r2SCAN predicts that Ga2GeO5 in Cmcm has an rms vibrational amplitude of O in the a direction at 298 K of 0.088 Å, a root mean square displacement (RMSD) of O along the crystallographic b axis at 298 K of 0.079 Å and a square root of the c-axis mean-square displacement (MSD) of O at 298 K of 0.087 Å.
r2SCAN predicts that monoclinic HfGe2O6 in C2/c, no. 15 has a bulk modulus of 90 GPa.
r2SCAN predicts that monoclinic AgAuSe2 in P21/c, no. 14 has a mean net atomic charge of Ag from Bader analysis of 0.35 e, a mean net atomic charge of Au from Bader analysis of 0.16 e and a mean net atomic charge of Se from Bader analysis of -0.26 e.
r²SCAN+rVV10 gives orthorhombic antimony(III) oxide fluoride in Pnma, no. 62 a linear pressure coefficient of E_g of -16.6 meV/GPa, a calculated volumetric deformation potential of the energy gap of 0.48 eV, a calculated volume deformation potential of the minimum direct band gap of 0.48 eV and an inverse volume compressibility of 28.9 GPa.
r2SCAN predicts that hexagonal MgHfZn4 in P6/mmm, no. 191 has a magnitude of C_Q(Hf) of 474 MHz, a highest-frequency Hf NQR line of 102 MHz, an EFG tensor eigenvalue V_zz for Zn of 7.64 ×10²¹ V/m², a (V_xx − V_yy)/V_zz at the Zn site of 0.00, a magnitude of C_Q(Zn) of 22.5 MHz and a highest-frequency Zn NQR line of 6.76 MHz.
r2SCAN gives Ca2Hf3O8 in C2/m a specific isochoric heat capacity c_v at T = 298 K of 0.340 J/g·K.
PET-OMAD-S (machine-learned potential) gives a Br_Te center in tetragonal AuCu2GeTe4 in I-42m, no. 121 (1 in 16) a substitution energy of -0.23 eV.
r²SCAN+rVV10 predicts that amorphous Zn0.59Si0.21W0.2O1.61 (remark: a learned potential made the glass) has a high-frequency dielectric constant ε_∞ of 3.42 and an ε_static of 10.4.
r²SCAN+rVV10 predicts that monoclinic CaIrF6 in C2/m, no. 12 has a Curie-Weiss temperature θ_CW of -1.7 K.
r2SCAN predicts that tetragonal Ca2Pt3CuGe4 in P-4m2, no. 115 has a volumetric mass density of 9.15 g/cm³.
r2SCAN gives tetragonal Fe2RhAu in P4/mmm, no. 123 an EFG tensor eigenvalue V_zz for Fe of -3.37 ×10²¹ V/m², a (V_xx − V_yy)/V_zz at the Fe site of 0.66 and a (V_xx − V_yy)/V_zz at the Rh site of 0.00.
r²SCAN+rVV10 predicts that monoclinic BiInS3 in P21/m, no. 11 (at 300 K) has a lattice thermal conductivity along the a axis within a single 100 nm grain of 0.89 W/mK, a lattice thermal conductivity κ_L of an individual 100 nm crystallite along the b axis of 2.0 W/mK and a lattice contribution to the thermal conductivity along c within one grain of size 100 nm of 1.1 W/mK.
HSE06 gives trigonal AlSiSb in P3m1, no. 156 a calculated band gap of 0.68 eV.
r2SCAN gives cubic TiMnNiGa in F-43m, no. 216 a mean net atomic charge of Ti from Bader analysis of 1.24 e, a mean net atomic charge of Mn from Bader analysis of -0.08 e, a mean net atomic charge of Ni from Bader analysis of -0.80 e and a mean net atomic charge of Ga from Bader analysis of -0.36 e.
r2SCAN predicts that Tb2Ni2In in Cmmm has an intensity reflection coefficient at 450 nm of 50 %, an intensity reflection coefficient at 550 nm of 52 %, an intensity reflection coefficient at 633 nm of 57 % and an intensity reflection coefficient at 650 nm of 58 %.
r2SCAN predicts that cubic Mg3Ni6Si2 in Im-3m, no. 229 has a real part of the relative permittivity at 633 nm of -7.7 and an ε″(633 nm) of 19.